DFT results

monoclinic TlV$_4$O$_8$ (Cm, no. 8) by r2SCAN+U -> largest atomic magnetic moment 1.40 Bohr magnetons, saturation magnetisation μ_0M_s 0.39 T, energy gain of the FM state over the most stable alternative spin configuration 4 meV per magnetic atom
Si$_{0.39}$Ti$_{0.31}$Nb$_{0.3}$O$_{2.15}$ glass by r2SCAN+rVV10 (remark: a learned potential made the glass) -> specific heat capacity in the harmonic approximation at 100 K 0.233 J g⁻¹ K⁻¹, specific heat capacity in the harmonic approximation at 150 K 0.359 J g⁻¹ K⁻¹, specific heat capacity in the harmonic approximation at 200 K 0.459 J g⁻¹ K⁻¹, specific heat capacity in the harmonic approximation at 250 K 0.539 J g⁻¹ K⁻¹, specific heat capacity in the harmonic approximation at 300 K 0.602 J g⁻¹ K⁻¹, specific heat capacity in the harmonic approximation at 400 K 0.691 J g⁻¹ K⁻¹
monoclinic Cs$_2$Ag$_2$Ni(SCN)$_6$·2H$_2$O (P2$_1$/c, no. 14) by r2SCAN+rVV10 -> effective hole mass along a direction tilted 2° from the normal to the a–b plane 1.2 m0, m*$_h$,b 3.4 m0, hole effective mass at 2 degrees from the crystallographic a direction 14 m0
triclinic BaSrEuBiO$_6$ (P$\bar{1}$, no. 2) by r²SCAN -> calculated band gap 0.50 eV
rhombohedral NbMo$_3$ (R$\bar{3}$m, no. 166) by PBEsol (remark: without LO-TO splitting) -> top zone-centre optical mode 272 cm⁻¹
monoclinic TlAlF$_4$ (C2/c, no. 15), holes by HSE06 + spin-orbit coupling (remark: The holes are so heavy that they may hop rather than move in bands, which the calculation assumes) -> Seebeck coefficient at 300 K and a carrier concentration of 1e+18 cm⁻³ 801 μV K⁻¹, Seebeck coefficient at 300 K and a carrier concentration of 1e+19 cm⁻³ 603 μV K⁻¹, Seebeck coefficient at 300 K and a carrier concentration of 1e+20 cm⁻³ 405 μV K⁻¹, Seebeck coefficient at 300 K and a carrier concentration of 1e+21 cm⁻³ 209 μV K⁻¹
triclinic Zn$_3$(PO$_4$)$_2$ (P$\bar{1}$, no. 2) by r²SCAN -> m$_e$* 0.44 m0
tetragonal Zr$_3$Pt$_{12}$Al (P4/mmm, no. 123) by r²SCAN -> nearest-neighbour bond length d(Pt–Al) 2.76 Å, nearest-neighbour Pt–Pt distance 2.76 Å, nearest-neighbour bond length d(Zr–Pt) 2.81 Å
triclinic MnGa$_2$Te$_3$S (P1, no. 1) by r2SCAN+rVV10 -> maximum spin moment within an atomic sphere 4.17 Bohr magnetons
tetragonal CeCoSb$_2$ (100) surface (P4/nmm, no. 129), t$_{film}$ = 4.3 Å by r²SCAN -> maximum spin magnetic moment on a single atom 0.053 Bohr magnetons
monoclinic BaFe$_2$(P$_2$O$_7$)$_2$ (C2/c, no. 15) by r2SCAN+U and HSE06 -> maximum polar LO phonon wavenumber 1244 cm⁻¹
monoclinic Ba$_2$Au$_2$HgH$_6$ (C2/m, no. 12) by r²SCAN -> energy above the hull (EAH) 50 meV per atom, cohesive energy per atom 2.67 eV per atom, density ρ 7.39 g/cm3, ΔE$_f$ with SOC -0.361 eV per atom
rhombohedral LuGa(BO$_3$)$_2$ (R$\bar{3}$, no. 148) by r²SCAN -> density-of-states mass of conduction electrons 0.62 m0, conduction band effective density of states N$_c$ at 300 K 1.2e+19 cm^-3, energy separation to the next conduction band 1.43 eV, hole effective mass m$_p$* 2.0 m0, hole DOS effective mass 6.6 m0, effective density of states in the valence band at 300 K 4.2e+20 cm^-3
monoclinic LuMnOTe$_2$ (C2/m, no. 12) by PBEsol+SOC -> calculated band gap 0.00 eV
monoclinic Cs$_2$UO$_2$F$_4$ (C2/m, no. 12) by r²SCAN -> energy above the hull (EAH) 0.0 meV per atom, cohesive energy per atom 5.14 eV per atom, density ρ 5.51 g/cm3, ΔE$_f$ with SOC -3.380 eV per atom
rhombohedral Ta$_6$CSb (R$\bar{3}$, no. 148) by r²SCAN -> density of states within about 0.2 eV of the Fermi energy 0.660 states/eV per atom
VP2O7 (C2/c), at 600 K by r2SCAN+U -> phonon frequency at which cumulative κ$_{lat}$ reaches 50% of the total 73 cm⁻¹, phonon frequency at which cumulative κ$_{lat}$ reaches 90% of the total 527 cm⁻¹
orthorhombic Y$_2$SiO$_5$ (Pnma, no. 62), electrons by HSE06 + spin-orbit coupling -> Seebeck coefficient at 600 K and a carrier concentration of 1e+18 cm⁻³ -537 μV K⁻¹, Seebeck coefficient at 600 K and a carrier concentration of 1e+19 cm⁻³ -343 μV K⁻¹, Seebeck coefficient at 600 K and a carrier concentration of 1e+20 cm⁻³ -178 μV K⁻¹, Seebeck coefficient at 600 K and a carrier concentration of 1e+21 cm⁻³ -101 μV K⁻¹
cubic In$_2$O$_3$, silicon–silicon complex (Si$_{In}$–Si$_{In}$) by HSE06 -> pair binding energy for Fermi level at the host's own trapped hole's level (energy released on pairing) 0.70 eV, pair binding energy for E$_F$ = E$_v$ + E$_g$/2 (energy released on pairing) 0.52 eV, pair binding energy for n-type limit, E$_F$ = E$_c$ (energy released on pairing) 0.52 eV, pair binding energy for neutral pair from neutral constituents (energy released on pairing) 0.52 eV
tetragonal AgAlO$_2$ (I$\bar{4}$2d, no. 122) by r²SCAN -> formation energy from the elements -2.10 eV per atom
Zn3SnO5 (Pmc21) by r2SCAN+rVV10 -> density ρ 6.26 g/cm3, ΔE vs. competing phases 64 meV per atom, cohesive energy per atom 4.23 eV per atom
monazite-type BiPO4 (P21/c), Mg on Bi's site, in the growth that favours it most by r2SCAN with HSE06 band edges (remark: further charges may be stable) -> formation energy at the VBM for charge state 0 2.49 eV, formation energy at the VBM for charge state -1 3.51 eV
tetragonal ZnInGaTe$_4$ (I$\bar{4}$, no. 82), for T = 300 K by r2SCAN+rVV10 -> phonon frequency at which cumulative κ$_{lat}$ reaches 50% of the total 29 cm⁻¹, phonon frequency at which cumulative κ$_{lat}$ reaches 90% of the total 58 cm⁻¹
rhombohedral RbBiSeS (R3m, no. 160) by r2SCAN+rVV10 -> magnitude of the Bi quadrupole coupling constant 15.6 MHz, highest Bi NQR frequency 2.60 MHz, V$_{zz}$(Se) -1.33 ×10²¹ V/m², Se quadrupolar asymmetry parameter η$_Q$ 0.00, V$_{zz}$(S) -1.88 ×10²¹ V/m², S quadrupolar asymmetry parameter η$_Q$ 0.00
orthorhombic La$_5$Co$_2$Ag$_2$ (Cmce, no. 64) by r²SCAN -> Ag 4d orbital occupancy per atom 9.7, E$_F$-referenced center of mass of the occupied Ag 4d partial DOS -5.13 eV
hexagonal UReB$_3$ (P6$_3$/mmc, no. 194) by PBEsol -> lowest q = 0 optical phonon frequency ν$_{opt}$ (minus sign if imaginary) 122.8 cm⁻¹
orthorhombic MgNi$_2$Bi (Cmcm, no. 63) by r2SCAN+rVV10 (remark: the magnetic order is undecided) -> largest atomic magnetic moment 0.27 Bohr magnetons, saturation magnetisation μ_0M_s 0.00 T, absolute DOS spin polarization at E$_F$ 0.00 %, energy gain of the FM state over the most stable alternative spin configuration 0.0 meV per magnetic atom
orthorhombic Sc$_2$WC$_3$ (Pbam, no. 55) by r²SCAN -> free-carrier plasma frequency 2.68 eV, Fermi-surface rms average of v$_F$ 3.07 ×10⁵ m/s, product of resistivity and mean free path 23.3 ×10⁻¹⁶ Ω m², ħω_p,min 1.80 eV, maximum plasma frequency 3.21 eV, product of bulk resistivity and mean free path (ρ$_{0λ}$) along the optimal axis 17.1 ×10⁻¹⁶ Ω m²
BaTeO4 (P21/c) by r2SCAN shifted to the HSE06 gap -> E$_{onset}$ (direct absorption, α = 1/μm) 4.91 eV, calculated onset energy in excess of the band gap E$_g$ 0.68 eV, E$_{onset}$ (direct absorption, α = 10/μm) 5.43 eV, 589 nm absorption coefficient due to k-conserving transitions 0.00 per μm, maximum theoretical PV efficiency for a 0.5-micrometer-thick absorber (direct absorption only) 0.0 %
cubic ScTiCo$_6$ (Fm$\bar{3}$m, no. 225) by r²SCAN -> largest atomic magnetic moment 1.45 Bohr magnetons, saturation magnetisation μ_0M_s 0.79 T, absolute DOS spin polarization at E$_F$ 85 %
tetragonal Hf$_4$CuSi (P4/mcc, no. 124) by r²SCAN -> reflectance at 450 nm 47 %, reflectance at 550 nm 54 %, reflectance at 633 nm 54 %, reflectance at 650 nm 54 %
tetragonal La$_3$Ni$_2$S$_6$ (I4/mmm, no. 139), biaxial ε$_∥$ = -1.2%, (001) plane by r²SCAN -> lattice constant a 4.583 Å, c-axis lattice parameter 22.62 Å, density ρ 5.078 g/cm3, average nearest-neighbor distance 2.547 Å, d$_{min}$(Ni–first shell) 2.321 Å, distance from Ni to its farthest first-shell neighbor 2.321 Å